DFT results

According to HSEsol, tetragonal ordered Mg0.2Cd0.8Se [I-4] has an E_form of -0.9 eV per atom.